Simulation summary

At the r²SCAN level, Mg2NCl in R-3m, no. 166 shows a unit cell volume (hexagonal axes) of 192.0 Å³ and a number of formula units Z of 3.
According to r²SCAN, La10MgTi7O30 in P3 has a unit-cell volume (Z = 1) of 593.3 Å³.